Simulation summary

At the HSE06 level, monoclinic UPb₂KCl₈ (P2/m) shows a theoretical band-gap energy of 2.12 eV.
At the r2SCAN level, trigonal CrMo₂W₂N₅ (P3m1) (uniaxial [0001] strain of +0.75%) shows a theoretical band-gap energy of 0.00 eV.
According to HISS, monoclinic VNbO₅ (P2₁/m) has a theoretical band-gap energy of 4.26 eV.
According to r2SCAN, triclinic NbYSrBaO₆ (P1̄) has a theoretical band-gap energy of 3.72 eV.